HSEsol run on RaAl2Se4 (C222, no. 21) finished: volume of the conventional unit cell (Z = 2) = 406.8 Å³
r²SCAN+rVV10 run on Mg5O4(OH)2 (P-3m1, no. 164) finished: unit cell volume (Z = 1) = 113.5 Å³
PBEsol run on MgPb2HgSe4 (I-42m, no. 121) finished: cell volume V = 525.1 Å³, number of formula units Z = 2
PBEsol run on V2O5 (I4/mmm) finished: unit cell volume (14 atoms) = 212.8 Å³
rev-vdW-DF2 run on SNF3 (Pnma, no. 62) finished: volume of the conventional unit cell = 312.2 Å³, number of atoms in the cell = 20, volume per atom = 15.61 Å³
r²SCAN+rVV10 run on Li3YGa2O6 (P-31m) finished: unit cell volume (24 atoms) = 259.9 Å³
r2SCAN run on LiAlC (Pnma, no. 62) finished: volume of the unit cell = 119.9 Å³, number of atoms in the cell = 12, volume per atom = 9.990 Å³
r2SCAN run on Sc6OsRu3Au2 (I4mm, no. 107) finished: conventional cell volume = 413.5 Å³, number of formula units Z = 2
r2SCAN run on ScZr2Pt2 (I4/mmm, no. 139) finished: cell volume (Z = 2) = 190.3 Å³
LDA+SOC run on Sc2GaAlN4 (P3m1, no. 156) finished: unit-cell volume = 97.29 Å³, number of formula units Z = 1
r2SCAN run on SrBiO2I (Cmmm, no. 65) finished: unit cell volume = 468.8 Å³, number of formula units Z = 4, volume per atom = 23.44 Å³
PET-OMAD-S (machine-learned potential) run on AuSbSn (P4/nmm) (remark: doubtful: it relaxed to a cell whose proportions differ from the given one's by over 8%) finished: conventional cell volume = 143.0 Å³, number of formula units Z = 2